Simulation summary

formula; space group; system; theory; remark; ΔE_f(q = +1) with the Fermi energy at the VBM [eV]; ΔE_f(q = 0) with the Fermi energy at the VBM [eV]; ΔE_f(q = -1) with the Fermi energy at the VBM [eV]
Ba4TiSb4; No. 137; point defect H_{i}, defect formation energy minimized over growth conditions; r²SCAN+rVV10 with HSE06 band edges; -; 0.64; 1.32; 2.07
NaErS2; No. 166; point defect V_{Na}, defect formation energy minimized over growth conditions; r²SCAN with HSE06 band edges; further charges may be stable; 1.42; 1.49; 1.80